First-principles data

Within r²SCAN, Ti2RuGa2 (P4/mbm) is found to have a Ru NQCC (absolute value) of 118 MHz, a highest nuclear quadrupole resonance frequency of ruthenium of 35.5 MHz, a V_zz at the Ga nucleus of -2.51 ×10²¹ V/m², a η_Q(Ga) of 0.10, a Ga NQCC (absolute value) of 10.4 MHz and a highest nuclear quadrupole resonance frequency of gallium of 5.20 MHz.